DFT results

We ran r²SCAN+rVV10 on WTe2 on MoTeS (remark: unreliable, as it has next to no gap) and found that its binding energy is 18.13 meV/Å², its spacing is 3.558 Å and its interface dipole is -0.229 eV.
We ran r²SCAN+rVV10 on CF on In2Se3-oct and found that its binding energy is 11.4 meV/Å² and its spacing is 2.93 Å.
When a bilayer with WTe<sub>2</sub> on top of MoTe<sub>2</sub> is calculated with r²SCAN+rVV10, the binding energy is 17.1 meV/Å², the spacing is 3.90 Å and the interface dipole is -0.0478 eV.
We ran r²SCAN+rVV10 on a bilayer with MoS<sub>2</sub> on top of GaSe and found that its binding energy is 14.73 meV/Å², its spacing is 3.506 Å and its interface dipole is 0.074 eV.
When MoTeSe on GeSe is calculated with r²SCAN+rVV10, the binding energy is 19.94 meV/Å², the spacing is 3.32 Å and the interface dipole is 0.032 eV.
We ran r²SCAN+rVV10 on a bilayer with BiTeI on top of ZnPS<sub>3</sub> and found that its binding energy is 11.6 meV/Å², its spacing is 3.61 Å and its interface dipole is 0.0250 eV.
We ran r²SCAN+rVV10 on a bilayer with HfNI on top of PtSTe and found that its binding energy is 14.60 meV/Å², its spacing is 3.871 Å and its interface dipole is -0.101 eV.
We ran r²SCAN+rVV10 on a bilayer with GaGeTe on top of SnS and found that its binding energy is 16.32 meV/Å² and its spacing is 3.58 Å.
We ran r²SCAN+rVV10 on MgI2 on MgAl2S4 and found that its binding energy is 10.0 meV/Å², its spacing is 3.83 Å and its interface dipole is -0.00379 eV.
We ran r²SCAN+rVV10 on a bilayer with Bi<sub>2</sub>Te<sub>3</sub> on top of Sb<sub>2</sub>Te<sub>2</sub>Se (remark: unreliable, as it has next to no gap) and found that its binding energy is 14.89 meV/Å² and its spacing is 3.561 Å.
We ran r²SCAN+rVV10 on a bilayer with PbBi<sub>2</sub>Te<sub>4</sub> on top of HfS<sub>3</sub> and found that its binding energy is 15.02 meV/Å² and its spacing is 3.506 Å.
We ran r²SCAN+rVV10 on a bilayer with CdPSe<sub>3</sub> on top of In2Se3-tet and found that its binding energy is 12.00 meV/Å², its spacing is 3.529 Å and its interface dipole is -0.018 eV.
We ran r²SCAN+rVV10 on SiH on MoSi2N4 and found that its binding energy is 11.10 meV/Å², its spacing is 2.607 Å and its interface dipole is 0.057 eV.
When a bilayer with InSe on top of BiITe is calculated with r²SCAN+rVV10, the binding energy is 11.4 meV/Å², the spacing is 3.59 Å and the interface dipole is 0.0299 eV.
When a bilayer with GeBi<sub>2</sub>Te<sub>4</sub> on top of GaS is calculated with r²SCAN+rVV10, the binding energy is 13.33 meV/Å² and the spacing is 3.578 Å.
We ran r²SCAN+rVV10 on a bilayer with MoTe<sub>2</sub> on top of Sb<sub>2</sub>Te<sub>3</sub> and found that its binding energy is 16.41 meV/Å², its spacing is 3.679 Å and its interface dipole is -0.026 eV.